At the DFT-r2SCAN level, Ca4IrGa3(100) (Pmm2) (Ca2Ga2 termination above Ca2IrGa) shows a vacuum work function of 3.1 eV.

At the DFT-r2SCAN level, TiNiGa(10-10) (P-62m) (half a plane of TiNiGa termination above Ga) shows a vacuum work function of 4.2 eV.

At the DFT-PBEsol level, Zr3GaC(130) (Cmcm) shows a vacuum work function of 3.9 eV.

At the HSEsol level, the (100) surface of ZrRh2 (Pnma) (5.5 Å film) shows a vacuum work function of 3.8 eV.